DFT results

Calculations on Sm5Pt2O12 (C2/m) with DFT-r2SCAN yield a size of the spin moment μS per platinum atom with spin-orbit interaction, neglecting 4f moments of 0.14 μB and a total ms (with SOC, excl. 4f) of 0.76 μB per formula unit.